DFT results

Compound, Space group, Theory, Result
Pd9ScLa2, P4/mmm, r2SCAN, mean Bader charge (La) 1.46 e; mean Bader charge (Sc) 1.67 e; mean Bader charge (Pd) -0.51 e
Li3NdBi2, P-3m1, r2SCAN, mean Bader charge (Li) 0.86 e; mean Bader charge (Nd) 1.56 e; mean Bader charge (Bi) -2.07 e
Ir6MnTi5, P2/m, r2SCAN, mean Bader charge (Ti) 1.57 e; mean Bader charge (Mn) 0.83 e; mean Bader charge (Ir) -1.44 e
Ta5W4, I4/mmm, r2SCAN, mean Bader charge (Ta) 0.48 e; mean Bader charge (W) -0.60 e
Au2Cu4Ni3, C2/m, r2SCAN, mean Bader charge (Ni) 0.12 e; mean Bader charge (Cu) 0.19 e; mean Bader charge (Au) -0.56 e
Mg4In4Sn5, I4/m, r2SCAN, mean Bader charge (Mg) 1.43 e; mean Bader charge (In) -0.39 e; mean Bader charge (Sn) -0.83 e
Al2MgCa4Si3O14, P1, r2SCAN, mean Bader charge (Ca) 1.65 e; mean Bader charge (Mg) 1.75 e; mean Bader charge (Al) 2.56 e; mean Bader charge (Si) 3.30 e; mean Bader charge (O) -1.67 e
Ti2ZrTe, Cmcm, r2SCAN, mean Bader charge (Zr) 0.84 e; mean Bader charge (Ti) 0.52 e; mean Bader charge (Te) -1.88 e
LaMn4Ge6, Cm, r2SCAN, mean Bader charge (La) 1.53 e; mean Bader charge (Mn) 0.39 e; mean Bader charge (Ge) -0.52 e
Zr2BrCl3, P-6m2, r2SCAN+rVV10, mean Bader charge (Zr) 1.42 e; mean Bader charge (Br) -0.66 e; mean Bader charge (Cl) -0.73 e
CdPbRb2Cl6, Fm-3m, r2SCAN+rVV10, mean Bader charge (Rb) 0.91 e; mean Bader charge (Pb) 1.33 e; mean Bader charge (Cd) 1.22 e; mean Bader charge (Cl) -0.73 e
Al13Zn16, I-43m, r2SCAN, mean Bader charge (Zn) -0.32 e; mean Bader charge (Al) 0.40 e
Co5MoTi6, Immm, r2SCAN, mean Bader charge (Ti) 1.28 e; mean Bader charge (Mo) -1.20 e; mean Bader charge (Co) -1.30 e
Sn2GaLa8, C2/m, r2SCAN, mean Bader charge (La) 0.71 e; mean Bader charge (Ga) -1.91 e; mean Bader charge (Sn) -1.89 e
SnPb3Te4, Pm-3m, r2SCAN+rVV10, mean Bader charge (Pb) 0.76 e; mean Bader charge (Sn) 0.71 e; mean Bader charge (Te) -0.74 e
Co2B, Pnma, r2SCAN, mean Bader charge (Co) 0.18 e; mean Bader charge (B) -0.35 e
V6Mg2Cu8BaO26, Pm, r2SCAN+U, mean Bader charge (Ba) 1.68 e; mean Bader charge (Cu) 1.27 e; mean Bader charge (Mg) 1.77 e; mean Bader charge (V) 2.28 e; mean Bader charge (O) -1.12 e
Ca2NiCuSn4, Amm2, r2SCAN, mean Bader charge (Ca) 1.41 e; mean Bader charge (Ni) -0.65 e; mean Bader charge (Cu) -0.52 e; mean Bader charge (Sn) -0.41 e
La2MoC2, P42/mnm, r2SCAN, mean Bader charge (La) 1.24 e; mean Bader charge (Mo) 0.85 e; mean Bader charge (C) -1.66 e
CuNi2Ca4C5, C2/m, r2SCAN, mean Bader charge (Ca) 1.44 e; mean Bader charge (Ni) -0.32 e; mean Bader charge (Cu) 0.06 e; mean Bader charge (C) -1.04 e
ScLiGeS3, P21/m, r2SCAN+rVV10, mean Bader charge (Li) 0.90 e; mean Bader charge (Sc) 1.84 e; mean Bader charge (Ge) 0.84 e; mean Bader charge (S) -1.20 e
double perovskite TiCa2SiO6, -, r2SCAN, mean Bader charge (Ca) 1.62 e; mean Bader charge (Ti) 2.34 e; mean Bader charge (Si) 3.35 e; mean Bader charge (O) -1.49 e
TmCuPb, P63mc, r2SCAN, mean Bader charge (Tm) 1.55 e; mean Bader charge (Cu) -0.54 e; mean Bader charge (Pb) -1.01 e
PbAg2K3F9, P-3m1, r2SCAN, mean Bader charge (K) 0.91 e; mean Bader charge (Ag) 1.05 e; mean Bader charge (Pb) 1.94 e; mean Bader charge (F) -0.75 e